Computed values

Crystal; Symmetry; Case; Functional; Result
GaTaY; P4/nmm; -; r²SCAN; calculated bandgap 0.0 eV
selenium(VI) oxide (SeO3); P-42_1c; -; HSE06+D3(BJ); calculated bandgap 4.4 eV
Rb4NpPu3O12; I4/mmm; -; r2SCAN+U; calculated bandgap 1.6 eV
Rb4HClBr2; P2/m; -3% uniaxial strain along [001]; GGA-PBEsol; "strain energy 1.522 meV per atom; tension-positive uniaxial stress -0.439 GPa"